Calculated properties

Calculations on tetragonal Y2Pt2In [P4/mbm, No. 127] with r2SCAN+SOC yield a unit cell volume (Z = 2) of 219.2 Å³ and a volume per atom of 21.92 Å³.
Calculations on chalcopyrite AgGaSe2 [I-42d, No. 122] with PET-OMAD-S (machine-learned potential) yield a unit cell volume of 388.9 Å³, a number of atoms in the cell of 16 and a volume per atom of 24.30 Å³.
With rVV10, we obtain for C14H20AuF12N2O2 [P2/c] a cell volume (Z = 2) of 969.3 Å³ and a volume per atom of 9.503 Å³.
Calculations on orthorhombic K2RuSe2 [Immm, No. 71] with r2SCAN yield a unit cell volume (Z = 2) of 278.4 Å³.
Calculations on hexagonal WB2C2 [P6_3/mmc, No. 194] with HSE06 yield a unit cell volume of 78.50 Å³ and a number of atoms in the cell of 10.
Calculations on orthorhombic Ir2S3 [Pbcn, No. 60] with PET-OMAD-S+D3(BJ) (machine-learned potential) yield a conventional cell volume of 301.9 Å³ and a number of atoms in the cell of 20.
With LDA, we obtain for Ta3B2 [P4/mbm] a unit cell volume of 121.1 Å³ and a number of formula units Z of 2.
Calculations on orthorhombic Y2MnCo2 [Immm, No. 71] with r2SCAN yield a conventional cell volume of 188.3 Å³ and a number of formula units Z of 2.
Calculations on orthorhombic Y4B [Cmcm, No. 63] with r2SCAN yield a volume of the conventional unit cell of 1094 Å³ and a number of formula units Z of 8.
With r2SCAN, we obtain for trigonal NaLaBe2H8 [P-3, No. 147] a cell volume V (Z = 1) of 132.2 Å³ and a volume per atom of 11.02 Å³.
With PBEsol, we obtain for Cu4Ga4SeSTe6 [Pm] a cell volume of 338.4 Å³ and a number of atoms in the cell of 16.
With HSE06, we obtain for tetragonal Cd2OS [I-42d, No. 122] a conventional cell volume (Z = 4) of 325.2 Å³ and a volume per atom of 20.32 Å³.